Simulation summary

r²SCAN predicts that Zn₂Co₃Mg [R3m] has a total spin moment of 4.31 μB/formula unit.